First-principles data

We ran vdW-DF2 on ZnSO4·7H2O (P212121) and found that its enthalpy of formation is -1.07 eV/atom. When it is measured, the formation enthalpy is -3078.5 kJ/mol for ZnSO4(H2O)7 (goslarite, 298 K).

When Ag₂AuSr (No. 160) is calculated with MACE-MPA-0 (machine-learned potential), the enthalpy of formation is -0.36 eV/atom.

When CuS₄Sn₂ (No. 227) is calculated with r2SCAN, the enthalpy of formation is -0.42 eV/atom.

We ran r2SCAN on AlIn₂Zr (No. 139) and found that its enthalpy of formation is -0.35 eV/atom.